First-principles data

## AgAlP2S6 (Fdd2)
r2SCAN meta-GGA results
lattice vibrational free energy at 50 K: 48 meV per atom
lattice vibrational free energy at 100 K: 44 meV per atom
lattice vibrational free energy at 200 K: 28 meV per atom
lattice vibrational free energy at 298 K: 3 meV per atom
lattice vibrational free energy at 600 K: -113 meV per atom
lattice vibrational free energy at 1000 K: -324 meV per atom

## NiSn(PO4)2 (P21/m)
r2SCAN+U results
lattice vibrational free energy at 50 K: 92 meV per atom
lattice vibrational free energy at 100 K: 90 meV per atom
lattice vibrational free energy at 200 K: 84 meV per atom
lattice vibrational free energy at 298 K: 71 meV per atom
lattice vibrational free energy at 600 K: 0.0 meV per atom
lattice vibrational free energy at 1000 K: -146 meV per atom